hcp Hf, pressurized to 1.5 GPa / MS2 / density of states within about 0.2 eV of the Fermi energy 0.729 states/eV per atom / mean Fermi velocity ⟨vF⟩ 3.890 10⁵ m/s
Y₂Au₂Bi in P4₂/mnm, #136 / a learned potential, quasi-harmonic to first order, on a structure that the potential relaxed and DFT didn't / αL (directional avg., 300 K, ML potential) 14.1 ppm/K / Grüneisen γ (300 K, ML potential) 2.11 / thermal pressure coefficient αK_T at 300 K (MLIP) 3.64 MPa/K / linear thermal expansion coefficient along the a axis at 300 K from a machine-learning potential 10.2 ppm/K / αb (300 K, MLIP) 10.2 ppm/K / linear thermal expansion coefficient αc at 300 K calculated with a machine learning interatomic potential 21.9 ppm/K
GeCl₂ in C2/c, #15 / rev-vdW-DF2 / enthalpy of formation -0.92 eV atom⁻¹
BaLi₅ in P6/mmm, #191 / DFT (PBEsol) / (ρλ)_ab 31.39 10⁻¹⁶ Ω m² / ρλ along the c-axis 10.36 10⁻¹⁶ Ω m² / Hill-averaged Poisson ratio 0.334 / speed of sound (longitudinal, polycrystalline) 3.308 km s⁻¹ / transverse wave speed cT in a polycrystalline solid 1.653 km s⁻¹ / Debye characteristic temperature from elastic data 181.6 K
BeGa₂S₄ in I-42m, #121 / HSEsol / calculated Eg^dir 3.42 eV / mass per unit volume 3.50 g/cm^3 / decomposition energy (negative if stable) -19 meV atom⁻¹
Rh2AlSi in Fm-3m / r2SCAN, for the best-conducting or the mean polarisation (remark: above a zero of ε1 at 1.92 eV that is too damped to count) / energy of the lowest-lying plasmon mode for the most conducting or the mean polarization 21.72 eV
Rb₄LiGaO₄ in I222, #23 / DFT (r2SCAN) / mass per unit volume 4.36 g/cm^3 / decomposition energy (negative if stable) 17 meV atom⁻¹ / cohesion energy 3.53 eV atom⁻¹
hcp Zr / DFT (r2SCAN) (remark: doubtful) / mean Fermi velocity ⟨vF⟩ 3.432 10⁵ m/s
Ti₃AlC in Pm-3m, #221, biaxially strained by -2.25% in the (001) plane / DFT (PBEsol) / ρλ along the c-axis 12.99 10⁻¹⁶ Ω m² / energy difference ΔE with respect to the unstrained lattice 18.61 meV atom⁻¹ / average in-plane normal stress (+ tensile, − compressive) -9.715 GPa
Zn₄S₂TeSe in P-4m2, #115, superlattice with 2/2 periodicity / Stillinger-Weber (force field) / atomic volume 23.0 A^3/atom
Hg₄(BF₄)F in P1, #1 / optB86b-vdW / mass per unit volume 7.44 g/cm^3 / decomposition energy (negative if stable) 18 meV atom⁻¹
ScYN2 in P4/nmm / hybrid DFT (HSE06) / calculated bandgap energy 1.03 eV